DFT results

Li2SrAg2P2 (R-3m, No. 166)
functional: GGA-PBEsol
N(E) within ~0.2 eV of EF: 0.133 states/eV per atom
GH: 36.72 GPa
Young's modulus (Voigt–Reuss–Hill average): 91.96 GPa
stiffness matrix element C11: 145.6 GPa
stiffness matrix element C12: 52.27 GPa
stiffness matrix element C13: 21.22 GPa

WGe2 (tungsten digermanide) (I4/mmm, No. 139), (1 0 1) slab, d_slab = 12.3 Å
functional: HSEsol
N(E) within ~0.2 eV of EF: 0.323 states/eV per atom

AlB2-type BaGa2 (P6/mmm, No. 191)
functional: HSE
N(E) within ~0.2 eV of EF: 0.460 states/eV per atom
mean magnitude of the group velocity on the Fermi surface: 4.006 10⁵ m/s

YbPd5Al2 (I4/mmm, No. 139)
functional: HSE
remark: doubtful
N(E) within ~0.2 eV of EF: 0.369 states/eV per atom

Ta3Ge4Si2 (C222, No. 21)
functional: GGA-PBEsol
N(E) within ~0.2 eV of EF: 0.355 states/eV per atom
GH: 127.3 GPa
Young's modulus (Voigt–Reuss–Hill average): 307.6 GPa
νH: 0.208
speed of sound (longitudinal, polycrystalline): 5.675 km/s
isotropic aggregate VS: 3.445 km/s

Ti4InO2S (P-6m2, No. 187), at the lattice parameters of Ti4InN2S
functional: r²SCAN
N(E) within ~0.2 eV of EF: 0.669 states/eV per atom

HfTiSe2Te2 (P3m1, No. 156), (0001)-plane biaxial strain: -2%
functional: DFT-LDA
N(E) within ~0.2 eV of EF: 0.384 states/eV per atom
strain-induced change in total energy: 6.969 meV per atom
half-trace of the in-plane stress tensor (compression negative): -2.232 GPa

SrLaInSn (F-43m, No. 216)
functional: LDA (VWN)
N(E) within ~0.2 eV of EF: 0.721 states/eV per atom
mean magnitude of the group velocity on the Fermi surface: 5.332 10⁵ m/s

BaBiSe3 (Imma)
functional: GGA-PBEsol
N(E) within ~0.2 eV of EF: 0.172 states/eV per atom

NbW2Mo4 (I4mm, No. 107)
functional: r²SCAN
N(E) within ~0.2 eV of EF: 0.418 states/eV per atom

BaCaAgAu2 (I-4m2, No. 119)
functional: HSE
N(E) within ~0.2 eV of EF: 0.371 states/eV per atom

Hf4NbN4 (I4/m, No. 87), under 10 GPa pressure
functional: DFT-LDA
N(E) within ~0.2 eV of EF: 0.327 states/eV per atom

In3As2 (P-3m1)
functional: HSE03
N(E) within ~0.2 eV of EF: 0.302 states/eV per atom

Nb4ReMo (Cmmm, No. 65), under 1.5 GPa pressure
functional: r²SCAN
N(E) within ~0.2 eV of EF: 0.560 states/eV per atom

SrNiCuAl (R3m, No. 160)
functional: r²SCAN-L
N(E) within ~0.2 eV of EF: 0.552 states/eV per atom
mean magnitude of the group velocity on the Fermi surface: 5.515 10⁵ m/s

In2O (indium suboxide) (Imma, No. 74)
functional: N12
N(E) within ~0.2 eV of EF: 0.301 states/eV per atom